Simulation summary

BaIrGe3 (space group #107) by PBEsol + spin-orbit coupling -> plasma energy 3.8 eV, root mean square Fermi speed 0.57 ×10⁶ m/s, coupling weighted logarithmic mean phonon energy 14 meV, coupling weighted root mean square phonon energy 16 meV, lambda times mean square phonon energy 94 meV², phonon energy below which half of lambda lies 14 meV
MgPdBi (space group #216) by PBEsol + spin-orbit coupling -> plasma energy 5.1 eV, root mean square Fermi speed 0.78 ×10⁶ m/s, coupling weighted logarithmic mean phonon energy 11 meV, coupling weighted root mean square phonon energy 14 meV, lambda times mean square phonon energy 62 meV², phonon energy below which half of lambda lies 11 meV
Mg4IrCu (space group #97) by DFT-r2SCAN -> plasma energy 2.6 eV, root mean square Fermi speed 0.52 ×10⁶ m/s, coupling weighted logarithmic mean phonon energy 15 meV, coupling weighted root mean square phonon energy 21 meV, lambda times mean square phonon energy 53 meV², phonon energy below which half of lambda lies 17 meV
TaNb2Sn (space group #131) by DFT-r2SCAN -> plasma energy 3.6 eV, root mean square Fermi speed 0.28 ×10⁶ m/s, coupling weighted logarithmic mean phonon energy 12 meV, coupling weighted root mean square phonon energy 15 meV, lambda times mean square phonon energy 330 meV², phonon energy below which half of lambda lies 13 meV
Ba5Al5Pb (space group #187) by PBEsol + spin-orbit coupling -> plasma energy (a) 2.1 eV, plasma energy (c) 2.3 eV
AuSn (space group #62) by PBEsol + spin-orbit coupling -> plasma energy 7.0 eV, root mean square Fermi speed 0.93 ×10⁶ m/s, states of both spins at Fermi level 0.46 per eV per atom, electron phonon coupling lambda 0.74, transport electron phonon coupling 0.76, phonon energy below which half of the transport coupling lies 6.9 meV
Y3NiAl3Ge2 (space group #189) by DFT-r2SCAN -> plasma energy (a) 3.4 eV, plasma energy (c) 2.8 eV
fct iron platinum by DFT-PBEsol -> plasma energy (carriers by spin, majority) 5.4 eV, states at Fermi level (carriers by spin, majority) 0.20 per eV per atom, electron phonon coupling lambda (carriers by spin, majority) 0.13, transport electron phonon coupling (carriers by spin, majority) 0.12, plasma energy (carriers by spin, minority) 3.9 eV, states at Fermi level (carriers by spin, minority) 0.42 per eV per atom
MgPtZn2 (space group #139) by PBEsol + spin-orbit coupling -> plasma energy 6.4 eV, root mean square Fermi speed 1.00 ×10⁶ m/s, coupling weighted logarithmic mean phonon energy 12 meV, coupling weighted root mean square phonon energy 16 meV, lambda times mean square phonon energy 69 meV², phonon energy below which half of lambda lies 11 meV
ordered Sc5Ge1.5Si1.5 (space group #189) by DFT-r2SCAN -> plasma energy (a) 1.8 eV, plasma energy (c) 1.6 eV
ErAu3 (space group Pmmn) by DFT-r2SCAN -> plasma energy (a) 5.1 eV, plasma energy (b) 5.5 eV, plasma energy (c) 4.5 eV
CaPdCd (space group #62) by DFT-r2SCAN -> plasma energy 4.8 eV, root mean square Fermi speed 0.69 ×10⁶ m/s, states of both spins at Fermi level 0.41 per eV per atom, electron phonon coupling lambda 0.21, transport electron phonon coupling 0.21, phonon energy below which half of the transport coupling lies 11 meV
ZrTiSbP (space group P63mc) by DFT-r2SCAN -> plasma energy 2.3 eV, root mean square Fermi speed 0.36 ×10⁶ m/s, coupling weighted logarithmic mean phonon energy 22 meV, coupling weighted root mean square phonon energy 27 meV, lambda times mean square phonon energy 100 meV², phonon energy below which half of lambda lies 25 meV
La3SnO (space group #221) by PBEsol + spin-orbit coupling -> plasma energy 4.7 eV, root mean square Fermi speed 0.49 ×10⁶ m/s, states of both spins at Fermi level 0.89 per eV per atom, electron phonon coupling lambda 0.62, transport electron phonon coupling 0.62, phonon energy below which half of the transport coupling lies 11 meV
PtSbS (space group #198) by PBEsol + spin-orbit coupling -> plasma energy 2.7 eV, root mean square Fermi speed 0.34 ×10⁶ m/s, states of both spins at Fermi level 0.50 per eV per atom, electron phonon coupling lambda 0.60, transport electron phonon coupling 0.57, phonon energy below which half of the transport coupling lies 11 meV
Ni3In2Sn (space group #191) by PBEsol + spin-orbit coupling -> plasma energy (a) 3.5 eV, plasma energy (c) 6.8 eV
Au4Al (space group #198) by DFT-r2SCAN -> plasma energy 3.7 eV, root mean square Fermi speed 0.52 ×10⁶ m/s, coupling weighted logarithmic mean phonon energy 7.2 meV, coupling weighted root mean square phonon energy 12 meV, lambda times mean square phonon energy 93 meV², phonon energy below which half of lambda lies 6.3 meV
MgRhIr2 (space group #44) by PBEsol + spin-orbit coupling -> plasma energy 5.1 eV, root mean square Fermi speed 0.53 ×10⁶ m/s, states of both spins at Fermi level 0.52 per eV per atom, electron phonon coupling lambda 0.26, transport electron phonon coupling 0.31, phonon energy below which half of the transport coupling lies 18 meV
Ni2AuSn4 (space group R-3m) by DFT-r2SCAN -> plasma energy 5.8 eV, root mean square Fermi speed 0.84 ×10⁶ m/s, coupling weighted logarithmic mean phonon energy 12 meV, coupling weighted root mean square phonon energy 15 meV, lambda times mean square phonon energy 63 meV², phonon energy below which half of lambda lies 13 meV
Lu2Cu2In (space group P4/mbm) by DFT-r2SCAN -> plasma energy (a) 3.6 eV, plasma energy (c) 5.8 eV
ThRhSn (space group #189) by PBEsol + spin-orbit coupling -> plasma energy (a) 1.6 eV, plasma energy (c) 2.8 eV
ZrRhSi (space group Pnma) by DFT-r2SCAN -> plasma energy 3.1 eV, root mean square Fermi speed 0.31 ×10⁶ m/s, states of both spins at Fermi level 0.58 per eV per atom, electron phonon coupling lambda 0.58, transport electron phonon coupling 0.61, phonon energy below which half of the transport coupling lies 17 meV